Simulation summary

* Nb4C2BiS [P-6m2, #187]: r2SCAN meta-GGA intensity reflection coefficient at 450 nm 48 %, intensity reflection coefficient at 550 nm 58 %, intensity reflection coefficient at 633 nm 63 %, intensity reflection coefficient at 650 nm 64 %